Calculated properties

Crystal  Space group  Theory  Remark  Result
MoCo8  I4/mmm  r2SCAN  doubtful  volume of the unit cell 204.0 Å³; number of atoms in the cell 18
BaRh2Ge2As4  I4/mcm, tetragonal  r2SCAN  -  volume of the unit cell 719.6 Å³; number of formula units Z 4
Hf3S5Te  P31m  rVV10  -  volume of the unit cell (Z = 1) 223.0 Å³
intermetallic TiCo4Pt  F-43m, cubic  EAM (force field)  -  volume of the unit cell 301.8 Å³; number of formula units Z 4